First-principles data

At the r2SCAN level, CuNiCaGe2 [I-4m2] shows an energy above hull of 17 meV/atom, a cohesive energy of 4.15 eV/atom, a states at Fermi level of 0.49 per eV per atom, an unenhanced Sommerfeld coefficient of 5.85 mJ/(mol K²) and a density of 6.09 g/cm³.
According to r2SCAN, LaMg9Rh2 [I41/amd] has an energy above hull of 45 meV/atom, a cohesive energy of 2.77 eV/atom, a states at Fermi level of 0.47 per eV per atom, an unenhanced Sommerfeld coefficient of 13.3 mJ/(mol K²) and a density of 3.69 g/cm³.
At the r2SCAN level, MgNdSi2 [I41/amd] shows an energy above hull of 0.0 meV/atom, a states at Fermi level of 0.24 per eV per atom, an unenhanced Sommerfeld coefficient of 2.24 mJ/(mol K²) and a density of 4.48 g/cm³.
According to r2SCAN, Ni5Mg4Sb4 [R3m] has an energy above hull of 30 meV/atom, a cohesive energy of 3.47 eV/atom, a states at Fermi level of 0.45 per eV per atom, an unenhanced Sommerfeld coefficient of 13.8 mJ/(mol K²), a density of 6.57 g/cm³ and a formation energy with spin-orbit coupling of -0.372 eV/atom.
At the r2SCAN level, Sc2ZrRu [Imm2] shows an energy above hull of 19 meV/atom, a cohesive energy of 5.38 eV/atom, a states at Fermi level of 0.75 per eV per atom, an unenhanced Sommerfeld coefficient of 7.08 mJ/(mol K²) and a density of 5.76 g/cm³.
According to r2SCAN, Ga3RuSc2 [R-3m] has an energy above hull of 48 meV/atom, a cohesive energy of 4.47 eV/atom, a states at Fermi level of 0.61 per eV per atom, an unenhanced Sommerfeld coefficient of 8.64 mJ/(mol K²) and a density of 6.66 g/cm³.
At the r2SCAN level, InZnPt6 [P4/mmm] shows an energy above hull of 6 meV/atom, a cohesive energy of 5.14 eV/atom, a states at Fermi level of 0.80 per eV per atom, an unenhanced Sommerfeld coefficient of 15.12 mJ/(mol K²), a density of 18.12 g/cm³ and a formation energy with spin-orbit coupling of -0.365 eV/atom.
According to r2SCAN, Mg3Au6In [P21/m] has an energy above hull of 25 meV/atom, a cohesive energy of 3.25 eV/atom, a states at Fermi level of 0.25 per eV per atom, an unenhanced Sommerfeld coefficient of 6.0 mJ/(mol K²), a density of 12.67 g/cm³ and a formation energy with spin-orbit coupling of -0.445 eV/atom.
According to r2SCAN+rVV10, La7AsBr12 [R-3] has an energy above hull of 38 meV/atom, a cohesive energy of 4.56 eV/atom, a states at Fermi level of 0.26 per eV per atom, an unenhanced Sommerfeld coefficient of 12.2 mJ/(mol K²) and a density of 4.81 g/cm³.
At the r2SCAN level, PuMn4S8 [R-3m] shows an energy above hull of 53 meV/atom, a cohesive energy of 4.14 eV/atom, a states at Fermi level of 0.46 per eV per atom, an unenhanced Sommerfeld coefficient of 14.0 mJ/(mol K²), a density of 4.27 g/cm³ and a formation energy with spin-orbit coupling of -1.072 eV/atom.
At the r2SCAN level, Nb3Zr [Immm] shows an energy above hull of 72 meV/atom, a cohesive energy of 6.18 eV/atom, a states at Fermi level of 1.52 per eV per atom, an unenhanced Sommerfeld coefficient of 14.32 mJ/(mol K²) and a density of 8.02 g/cm³. As measured, Nb0.75Zr0.25 (alloy, bcc, Im-3m) has a Sommerfeld coefficient of 8.9 mJ/(mol K²).
According to r2SCAN, InAuCa [P63/mmc] has an energy above hull of 43 meV/atom, a cohesive energy of 3.36 eV/atom, a states at Fermi level of 0.42 per eV per atom, an unenhanced Sommerfeld coefficient of 2.94 mJ/(mol K²), a density of 8.22 g/cm³ and a formation energy with spin-orbit coupling of -0.739 eV/atom.
At the r2SCAN level, Zn5Pt4Ca2 [Fmmm] shows an energy above hull of 74 meV/atom, a cohesive energy of 3.80 eV/atom, a states at Fermi level of 0.23 per eV per atom, an unenhanced Sommerfeld coefficient of 5.9 mJ/(mol K²), a density of 9.77 g/cm³ and a formation energy with spin-orbit coupling of -0.663 eV/atom.
According to r2SCAN, Sc4ZrGa5 [P4/mmm] has an energy above hull of 69 meV/atom, a cohesive energy of 4.22 eV/atom, a states at Fermi level of 0.59 per eV per atom, an unenhanced Sommerfeld coefficient of 13.8 mJ/(mol K²) and a density of 5.54 g/cm³.
At the r2SCAN+rVV10 level, NbSbTe4 [Cmc21] shows an energy above hull of 110 meV/atom, a cohesive energy of 3.49 eV/atom, a states at Fermi level of 0.22 per eV per atom, an unenhanced Sommerfeld coefficient of 3.12 mJ/(mol K²), a density of 6.69 g/cm³ and a formation energy with spin-orbit coupling of -0.226 eV/atom.
According to r2SCAN+rVV10, Th6Sb3AsP2 [C2/m] has an energy above hull of 0.0 meV/atom, a cohesive energy of 6.12 eV/atom, a states at Fermi level of 0.39 per eV per atom, an unenhanced Sommerfeld coefficient of 10.9 mJ/(mol K²), a density of 9.13 g/cm³ and a formation energy with spin-orbit coupling of -1.401 eV/atom.
At the r2SCAN level, PdNi3Sc4 [R-3m] shows an energy above hull of 10 meV/atom, a cohesive energy of 4.84 eV/atom, a states at Fermi level of 0.66 per eV per atom, an unenhanced Sommerfeld coefficient of 12.56 mJ/(mol K²) and a density of 5.93 g/cm³.
According to r2SCAN, ZnSiAs2 [R3m] has an energy above hull of 110 meV/atom, a cohesive energy of 3.14 eV/atom, a states at Fermi level of 0.09 per eV per atom, an unenhanced Sommerfeld coefficient of 0.88 mJ/(mol K²) and a density of 4.64 g/cm³. In experiments on ZnSiAs2 (chalcopyrite, I-42d), the density is 4.7 g/cm³.
According to r2SCAN, PdTi4Si [P4/mcc] has an energy above hull of 90 meV/atom, a cohesive energy of 5.08 eV/atom, a states at Fermi level of 0.63 per eV per atom, an unenhanced Sommerfeld coefficient of 8.88 mJ/(mol K²) and a density of 5.55 g/cm³.
According to r2SCAN+rVV10, Bi2Ag2CaSr [P-3m1] has an energy above hull of 15 meV/atom, a cohesive energy of 3.26 eV/atom, a states at Fermi level of 0.02 per eV per atom, an unenhanced Sommerfeld coefficient of 0.36 mJ/(mol K²), a density of 7.55 g/cm³ and a formation energy with spin-orbit coupling of -0.645 eV/atom.
At the r2SCAN+rVV10 level, K2LiCrSe4 [Fddd] shows an energy above hull of 115 meV/atom, a cohesive energy of 3.27 eV/atom, a states at Fermi level of 0.28 per eV per atom, an unenhanced Sommerfeld coefficient of 5.28 mJ/(mol K²) and a density of 3.46 g/cm³.
At the r2SCAN level, CuPd2Y3 [P21/m] shows an energy above hull of 2 meV/atom, a cohesive energy of 4.77 eV/atom, a states at Fermi level of 0.71 per eV per atom, an unenhanced Sommerfeld coefficient of 10.02 mJ/(mol K²) and a density of 6.80 g/cm³.
At the r2SCAN level, Ti3SiN4 [Pm-3m] shows an energy above hull of 467 meV/atom, a cohesive energy of 6.00 eV/atom, a states at Fermi level of 0.44 per eV per atom, an unenhanced Sommerfeld coefficient of 8.40 mJ/(mol K²) and a density of 5.00 g/cm³.
According to r2SCAN, GaCr2C [R-3m] has an energy above hull of 21 meV/atom, a cohesive energy of 4.44 eV/atom, a states at Fermi level of 0.42 per eV per atom, an unenhanced Sommerfeld coefficient of 3.96 mJ/(mol K²) and a density of 6.48 g/cm³. Experimentally, GaCr2C (Cr2AlC type, P63/mmc) has a Sommerfeld coefficient of 20.248 mJ/(mol K²) (specific heat). Experimentally, GaCr2C (P63/mmc) has a density of 6.81 g/cm³ (theoretical density from lattice parameters).
At the r2SCAN+rVV10 level, RbRhNpS3 [P21/m] shows an energy above hull of 93 meV/atom, a cohesive energy of 4.85 eV/atom, a states at Fermi level of 0.43 per eV per atom, an unenhanced Sommerfeld coefficient of 6.06 mJ/(mol K²), a density of 5.53 g/cm³ and a formation energy with spin-orbit coupling of -1.371 eV/atom.
According to r2SCAN, WFe3Si2 [P4/mmm] has an energy above hull of 138 meV/atom, a cohesive energy of 5.33 eV/atom, a states at Fermi level of 0.37 per eV per atom, an unenhanced Sommerfeld coefficient of 5.22 mJ/(mol K²), a density of 10.07 g/cm³ and a formation energy with spin-orbit coupling of -0.106 eV/atom.
At the r2SCAN+rVV10 level, BiZr2Ca2Sb [P4mm] shows an energy above hull of 56 meV/atom, a cohesive energy of 4.45 eV/atom, a states at Fermi level of 0.27 per eV per atom, an unenhanced Sommerfeld coefficient of 3.78 mJ/(mol K²), a density of 6.08 g/cm³ and a formation energy with spin-orbit coupling of -0.814 eV/atom.
At the r2SCAN+rVV10 level, KI4 [P1] shows an energy above hull of 64 meV/atom, a cohesive energy of 1.98 eV/atom, a states at Fermi level of 0.15 per eV per atom, an unenhanced Sommerfeld coefficient of 1.80 mJ/(mol K²), a density of 4.04 g/cm³ and a formation energy with spin-orbit coupling of -0.624 eV/atom.
According to r2SCAN, Al5Zn6Ag [C2/m] has an energy above hull of 47 meV/atom, a cohesive energy of 2.44 eV/atom, a states at Fermi level of 0.27 per eV per atom, an unenhanced Sommerfeld coefficient of 7.7 mJ/(mol K²) and a density of 5.72 g/cm³.
According to r2SCAN, Al2AuZr2 [C2/m] has an energy above hull of 33 meV/atom, a cohesive energy of 5.01 eV/atom, a states at Fermi level of 0.42 per eV per atom, an unenhanced Sommerfeld coefficient of 4.90 mJ/(mol K²), a density of 7.51 g/cm³ and a formation energy with spin-orbit coupling of -0.635 eV/atom.
According to r2SCAN, Ca2Pd3ZnSn4 [P-4m2] has an energy above hull of 59 meV/atom, a cohesive energy of 3.71 eV/atom, a states at Fermi level of 0.42 per eV per atom, an unenhanced Sommerfeld coefficient of 9.9 mJ/(mol K²), a density of 6.99 g/cm³ and a formation energy with spin-orbit coupling of -0.605 eV/atom.
According to r2SCAN, Pt3Nb12Ta [Pmmm] has an energy above hull of 7 meV/atom, a cohesive energy of 6.75 eV/atom, a states at Fermi level of 0.94 per eV per atom, an unenhanced Sommerfeld coefficient of 35.5 mJ/(mol K²), a density of 11.11 g/cm³ and a formation energy with spin-orbit coupling of -0.373 eV/atom.